First-principles data

We ran r2SCAN on LaPdPt3B [P6/mmm] and found that its unit cell volume is 200.4 Å³ and its number of formula units Z is 2. We ran BEEF-vdW on YLuCo2C2 [Fmmm] and found that its unit cell volume is 709.8 Å³ and its number of atoms in the cell is 48. When BiSI [P3m1] is calculated with r²SCAN+D3(BJ), the unit cell volume is 98.38 Å³ and the number of atoms in the cell is 3. We ran HSE06 on CaSnF6 [C2/m] and found that its unit cell volume is 301.5 Å³ and its number of atoms in the cell is 16. When Cs2H4AsPO8 [C2] is calculated with r2SCAN, the unit cell volume is 490.5 Å³, the number of formula units Z is 2 and the volume per atom is 15.33 Å³. We ran HISS on Fe3C2 [Cmcm] (remark: doubtful: it relaxed to a cell whose proportions differ from the given one's by over 8%) and found that its unit cell volume is 192.2 Å³ and its number of atoms in the cell is 20. We ran PBEsol on Ba2ZnMoO6 [Fm-3m] and found that its unit cell volume (40 atoms) is 524.6 Å³. When KSrIrH6 [F-43m] is calculated with PBEsol, the unit cell volume (Z = 4) is 452.4 Å³. When V2W3O14 [P1] is calculated with r²SCAN+D4, the unit cell volume (Z = 1) is 259.4 Å³. We ran r2SCAN on CsV4S8 [C2] and found that its unit cell volume is 670.0 Å³ and its number of atoms in the cell is 26. We ran HSE06 on SrGe2Te3 [P-3m1] and found that its unit cell volume is 181.0 Å³ and its number of formula units Z is 1. When CsRbOsO4 [I-4] is calculated with CHGNet 0.3.0+D3(BJ) (machine-learned potential), the unit cell volume (14 atoms) is 383.9 Å³ and the volume per atom is 27.42 Å³. We ran PBEsol on CoPd5CuGaS2 [C222] and found that its unit cell volume is 556.0 Å³, its number of formula units Z is 4 and its volume per atom is 13.90 Å³. When collapsed tetragonal CaFe2As2 [I4/mmm] is calculated with PBEsol, the unit cell volume is 158.0 Å³ and the number of formula units Z is 2. We ran r2SCAN on In4(P2S6)3 [P21/c] and found that its unit cell volume (56 atoms) is 1326 Å³. When Ru3Zn [Pmmm] is calculated with PBEsol, the unit cell volume (Z = 1) is 53.20 Å³.